Computed values

crystal & space group & case & functional & remark & result \\
\hline
scandium indium oxide (ScInO3) & R-3, rhombohedral & Mg substituting for Sc & r2SCAN with HSE06 band edges & - & emission linewidth at 300 K for electron capture by the 0 charge state 0.63 eV \\
magnesium oxide & Fm-3m, cubic & Pt interstitial & r2SCAN with HSE06 band edges & further charges may be stable & emission linewidth at 300 K for electron capture by the +1 charge state 0.78 eV \\